DFT results

GaTe (20-1) deposited on CaCd2Sb2 (0001)
functional: r2SCAN+rVV10 with HSE06 band edges
valence offset (film less substrate): -1.41 eV
conduction offset (film less substrate): -0.34 eV

monoclinic In2CdCu2Se5 (Cm), at a temperature of 300 K
functional: r2SCAN+rVV10
frequency below which heat is carried in 100 nm grains (50%): 36 cm-1
frequency below which heat is carried in 100 nm grains (90%): 88 cm-1

Zr(AsO4)F (C2/m), electrons
functional: HSE06+SOC
highest power factor over relaxation time (300 K): 21 ×10¹⁰ W/(m K² s)
highest power factor over relaxation time (600 K): 32 ×10¹⁰ W/(m K² s)
highest power factor over relaxation time (900 K): 36 ×10¹⁰ W/(m K² s)

Cu3Sn (001)/TaNi2 (001) interface
functional: r2SCAN+rVV10
work of separation: 3.26 J/m²
shortest distance across: 2.35 Å
contact potential: -0.56 eV

orthorhombic FeMn2B2 (Cmmm)
functional: r2SCAN meta-GGA
bulk modulus: 212 GPa

monoclinic In2AlMgSr2 (Cm), +1.5% [010] uniaxial strain
functional: HSEsol+SOC
density of states within about 0.2 eV of the Fermi level: 0.344 states/eV per atom
energy relative to the unstrained cell: 1.485 meV/atom
uniaxial stress, positive in tension: 0.947 GPa

InAl5P3Sb3 (P3m1)
functional: PET-OMat-S (machine-learned potential)
shear modulus (Hill average): 29.64 GPa
Young's modulus (Hill average): 75.56 GPa
elastic constant C11: 95.97 GPa
elastic constant C12: 34.03 GPa
elastic constant C13: 31.64 GPa
elastic constant C33: 118.0 GPa

orthorhombic V2Ti2CN3 (Cmmm)
functional: r2SCAN meta-GGA
volume: 9.2 Å³/atom

orthorhombic InBePO4 (Pna21)
functional: r2SCAN meta-GGA
hole mass (along c): 0.71 m_e
hole mass (along b): 2.1 m_e
hole mass (along a): 2.3 m_e

GaSeBr (P21/m), on the lattice of GaSeCl
functional: SevenNet-0+D3(BJ) (machine-learned potential)
remark: doubtful: it relaxed to a cell whose proportions differ from the given one's by over 8%
lowest optical phonon at the zone centre (negative if imaginary): 45.85 cm⁻¹

Ba2SnS5 (P21/c)
functional: r2SCAN+rVV10
formation energy: -1.52 eV/atom

W2Ru5Ag (Amm2)
functional: PET-OMAD-S (machine-learned potential)
lowest optical phonon at the zone centre (negative if imaginary): 84.86 cm⁻¹

monoclinic Ga7Au4Y3 (C2/m)
functional: r2SCAN meta-GGA
plasma frequency: 3.81 eV
rms Fermi velocity: 6.15 ×10⁵ m/s
resistivity times mean free path: 22.0 ×10⁻¹⁶ Ω m²
lowest plasma frequency: 2.89 eV
highest plasma frequency: 4.58 eV
resistivity times mean free path along best axis: 15.3 ×10⁻¹⁶ Ω m²

orthorhombic WBi2O6 (Aea2), biaxial ε∥ = +2%, (100) plane
functional: HSE06 hybrid DFT
remark: doubtful
hole mass (harmonic mean over directions): 2.585 m_e

orthorhombic PtRhMg (Imma)
functional: r2SCAN meta-GGA
shear modulus: 75.7 GPa
Young's modulus: 198 GPa
Poisson ratio: 0.31
density: 10.8 g/cm³
hydrostatic bulk modulus: 172 GPa
universal anisotropy index: 0.59

AgAlBr2Cl2 (P1)
functional: r2SCAN+rVV10 shifted to the HSE06 gap
onset of direct absorption at 1 per μm: 4.97 eV
calculated onset above band gap: 0.26 eV
onset of direct absorption at 10 per μm: 5.99 eV
direct absorption at 589 nm: 0.00 per μm
efficiency of an ideal solar cell 0.5 μm thick by direct absorption: 0.0 %

monoclinic Sc5Y2 (C2/m)
functional: r2SCAN meta-GGA
nearest neighbours (Y–Sc): 3.31 Å
nearest neighbours (Sc–Sc): 3.34 Å

orthorhombic AuCuRb2F8 (Immm)
functional: r2SCAN meta-GGA
energy above hull: 37 meV/atom
cohesive energy: 3.36 eV/atom
density: 4.92 g/cm³
formation energy with spin-orbit coupling: -2.052 eV/atom

hexagonal LaSr2Ge6 (P6/mmm)
functional: r2SCAN meta-GGA
volume: 25.1 Å³/atom

TiNiRhIn (F-43m)
functional: r2SCAN meta-GGA
permittivity at 633 nm (ε1): 5.1
permittivity at 633 nm (ε2): 20

hexagonal Mo3Cs2As3 (P-6m2)
functional: r2SCAN+rVV10
interband ε2 (3 eV): 8.8
interband ε2 (5 eV): 8.6

orthorhombic KH2Br (Pmmn)
functional: r2SCAN+rVV10
mean electron effective mass: 0.57 m_e

(0001) trigonal NaK3P2O6F2 surface (P-3m1), top layer a half layer of K, then F, from the bulk band edges
functional: r2SCAN meta-GGA
surface ionization energy: 5.12 eV

monoclinic ordered TiTe0.5Se1.5 (C2/m)
functional: r2SCAN+rVV10
elastic constant (C46): -8.8 GPa